Formula & Space group & System & Functional & Remark & Result & lab value \\
\hline
Zn4TeSe3 & P-43m & Se on Zn's site, in the growth that favours it most & r2SCAN+rVV10 with HSE06 band edges & further charges may be stable & formation energy with Fermi level in mid gap 2.57 eV & - \\
BiSbCl$_{8}$ & P-1 & - & HSE06 hybrid DFT & - & theoretical least direct gap 3.06 eV & - \\
β-SnSe & - & - & AFQMC on cohesion (with the RPA's size correction) & - & cohesive energy by AFQMC 3.49 eV per atom; share of the cohesive energy that comes from correlation 59 % & SnSe (Pnma): cohesive energy = 619 kJ/mol (heats of formation) \\
HfTiN & C2/m & - & r2SCAN meta-GGA & - & mean Bader basin volume (Hf) 18.4 Å³; mean Bader basin volume (Ti) 11.8 Å³; mean Bader basin volume (N) 11.7 Å³ & - \\
Ca$_{3}$RhZn$_{3}$ & C2/m & - & r2SCAN meta-GGA & - & electrons per atom (filled shells, Rh 4d) 9.0; band centre from the Fermi level (filled shells, Rh 4d) -2.02 eV; electrons per atom (filled shells, Zn 3d) 10; band centre from the Fermi level (filled shells, Zn 3d) -7.27 eV & - \\
ZrAu6Ga & C2/m & - & r2SCAN meta-GGA & - & colour CIELAB (L*) 81; colour CIELAB (a*) 2; colour CIELAB (b*) 2; colour CIELAB (C*) 3 & - \\
Cu2MgSiS4 & Pmn21 & Al on Mg's site & DD-RSH-CAM & - & transition level above valence band (+1/0) 2.93 eV; transition level below conduction band (+1/0) 0.90 eV; transition level above valence band (0/-1) 3.39 eV; transition level below conduction band (0/-1) 0.44 eV; transition level above valence band (-1/-3) 3.68 eV; transition level below conduction band (-1/-3) 0.15 eV & - \\
Sr(OH)2 & Pnma & (101) surface, ending in half a plane of O over 2 H, from the bulk band edges & HSE06 hybrid DFT & - & surface electron affinity 0.62 eV & - \\
CsRb$_{2}$Tl$_{3}$F$_{6}$ & C2/m & - & r2SCAN meta-GGA & - & volume 22.9 Å³/atom & - \\
ReO3-type UO$_{3}$ & - & - & r2SCAN meta-GGA & - & energy above hull 19 meV/atom; cohesive energy 6.72 eV/atom; density 6.69 g/cm³; formation energy with spin-orbit coupling -3.282 eV/atom & density = 6.67 g/cm³ (δ, X-ray), formation enthalpy = -290 kcal/mol (δ, 298 K, solution calorimetry) \\
Rb$_{2}$CrF$_{5}$ & P4/mmm & O$_{F}$ center (2-fold site), 1 in 20 & HSEsol & doubtful & theoretical widest gap near the Fermi level 2.720 eV & - \\
Sc$_{4}$Au$_{3}$Zn & P4/mmm & - & BEEF-vdW & without LO-TO splitting & highest zone-center phonon frequency 227 cm-1 & - \\